crystal; symmetry; system; theory; bulk elastic modulus [GPa]
TcAlGe; #139; -; r2SCAN; 141
ScPt5Ge; #123; -; r2SCAN; 210
NbMo8; #139; -; r2SCAN; 261
La2MnAlO6; #123; -; r²SCAN+U; 199
SrSn2Ge2; #164; -; PET-OMat-S (machine-learned potential); 40
Mn3Co; P4/mmm; -; r2SCAN; 105
LaScAl2; #225; -; PET-OMAD-S (machine-learned potential); 62
Sr4In3Sn; #25; -; r2SCAN; 31
TlFeMo2O8; #147; -; r²SCAN+U+rVV10; 21
PrFeSi2; #63; -; r2SCAN; 102
Hf2MoC2N; #44; -; PET-MAD-S 1.6 (machine-learned potential); 254
AuPb; #194; -; PBEsol; 74
Cu3Nb2O8; #2; -; r2SCAN; 62
Y3Zn2In4; #12; -; r2SCAN; 69
COSe; #160; on the lattice of COS; r²SCAN+D3(BJ); 13
BiFeIrO6; #163; -; r²SCAN+U; 166